First-principles data

crystal & space group & method & result \\
\hline
SrTl3 & Pm-3m, cubic & r2SCAN & solar absorptance of a flat surface 15 %; localised surface plasmon Q factor (−ε1/ε2) for 532 nm light 2.67; reflectivity at 532 nm 84 %; luminous transmittance in daylight (10 nm film) 39 %; reflectivity difference ΔR between polarisations at λ = 532 nm 0 points; second-highest principal plasma energy divided by the highest 1 \\
GaP, doped with 10^18 cm⁻³ Mg, grown at 850 °C with anion share 0.7 & - & r²SCAN & log10 of the hole concentration in cm⁻³ 17.91; acceptor energy level 0.0392 eV; supersaturation (μ − μ_sat) -0.397 eV \\